* strontium platinum hafnium oxide Sr₂PtHfO₆ [P2₁/c, No. 14]: r2SCAN formation energy -2.7 eV per atom
* cubic DyH₂(111) grown on bcc Nb(110): r2SCAN+rVV10 work of separation 2.29 J/m², shortest distance across 1.99 Å, contact potential -1.75 eV
* SnGeSi4 [P3m1], -1.6% uniaxial strain along [0001]: PBEsol lowest optical phonon at the zone centre (negative if imaginary) 38.07 cm⁻¹
* barium yttrium manganese phosphide BaYMn₄P₄ [P4/mmm, No. 123]: LDA density of states within about 0.4 eV of the Fermi level 0.653 states/eV per atom, spin polarisation near the Fermi level -22.73 %, largest spin moment on one atom 1.733 μB
* antiperovskite PbCa₃O: r2SCAN shifted to the HSE06 gap refractive index at long wavelengths 4.00, electronic permittivity 16.0, refractive index at 589 nm 3.40, onset of direct absorption at 1 per μm 0.41 eV, computed onset above band gap 0.00 eV, onset of direct absorption at 10 per μm 1.10 eV
* InCoTeO₆ [P312, No. 149]: GW (G0W0@r2SCAN) quasiparticle weight at valence top 0.70, quasiparticle weight at conduction bottom 0.81
* amorphous Ga52In39Zn9 oxide: r2SCAN+rVV10 (remark: a learned potential made the glass) density 6.003 g/cm³, Young's modulus 108.890 GPa, mean coordination of the cations 5.004, mean bond length 2.018 Å, formation energy -1.877 eV/atom
* calcium lanthanum zinc silicide Ca₂LaZn₂Si₂ [R-3m, No. 166]: r2SCAN+rVV10 resistivity times mean free path along worst axis 36.6 ×10⁻¹⁶ Ω m²